| formula | symmetry | system | theory | remark | result |
|---|---|---|---|---|---|
| monoclinic U<sub>2</sub>CmO<sub>6</sub> | Cc, monoclinic | - | HSE06 | - | max abs(m<sub>Cm</sub>) within atomic spheres 6.49 μB; largest absolute integrated magnetization in any U atomic sphere 1.67 μB |
| monoclinic La<sub>3</sub>Ge<sub>3</sub>Cl<sub>2</sub> | C2/m, monoclinic | - | r2SCAN+rVV10 | - | ⟨V<sub>Bader</sub>⟩(La) 23.1 Å3; ⟨V<sub>Bader</sub>⟩(Ge) 27.1 Å3; ⟨V<sub>Bader</sub>⟩(Cl) 28.3 Å3 |
| hexagonal Mg<sub>2</sub>IrGa<sub>3</sub> | P6<sub>3</sub>/mmc, hexagonal | - | r²SCAN | - | ρλ product along the least favorable axis 16.7 ×10⁻¹⁶ Ω m² |
| spinel HgAl<sub>2</sub>S<sub>4</sub> | - | - | HSE06 | - | theoretical E<sub>g</sub> (direct) 2.37 eV; theoretical electronic band gap E<sub>g</sub> with SOC included 2.33 eV; theoretical lowest direct bandgap including spin-orbit interaction 2.33 eV |
| tetragonal MnAlSi | I4mm, tetragonal | interstitial hydrogen atom (H<sub>i</sub>) | r2SCAN with HSE06 band edges | - | ZPL (h⁺ capture at q = 0) 1.44 eV; relaxation energy for hole capture in charge state 0 0.11 eV; vertical emission energy for radiative hole capture by the 0 state 1.33 eV; luminescence band width at 300 K for capture of a hole by the defect with charge 0 0.18 eV |
| orthorhombic Ag<sub>6</sub>Au<sub>5</sub>In | Immm, orthorhombic | - | r²SCAN | - | Ag 4d partial density of states at the Fermi level per eV per Ag atom 0.046; Au 5d partial density of states at the Fermi level per eV per Au atom 0.074; In 5s partial density of states at the Fermi level per eV per In atom 0.13; In 5p partial density of states at the Fermi level per eV per In atom 0.48 |
| BaCu(CO3)F2 | Pbcm | - | r²SCAN | - | gravimetric heat capacity at constant volume (298 K) 0.487 kJ/(kg K) |
| Fe(110) on WO<sub>3</sub>(010) | - | - | r2SCAN+rVV10 | - | interfacial distance 0.77 angstrom |
| cubic BaSrCaRuO<sub>6</sub> | F-43m, cubic | - | HSE06 | not the ground state | theoretical band gap 0.00 eV |
| K<sub>3</sub>Sb(0001) (P6<sub>3</sub>/mmc)/Cu<sub>2</sub>O(111) (Pn-3m) | - | - | r2SCAN+rVV10 | - | interfacial work of separation 1.17 J m⁻²; shortest interatomic distance across the interface 2.49 angstrom; potential step due to the interface dipole -3.03 eV |
| tetragonal La<sub>2</sub>GeSe | P4/mmm, tetragonal | - | r2SCAN+rVV10 | - | ⟨ε<sub>2</sub>^inter⟩ (800–2500 nm) 18 |
| monoclinic C<sub>13</sub>H<sub>20</sub>O<sub>2</sub> | Cc, monoclinic | - | r2SCAN+rVV10 | - | C11 16.4 GPa; C12 7.8 GPa; C13 9.6 GPa; C22 21.3 GPa; C23 7.9 GPa; C33 16.3 GPa |